DFT (LDA) run on Ga3PAsSb (space group Cm), on the lattice of In3PAsSb finished: theoretical band gap = 0.0 eV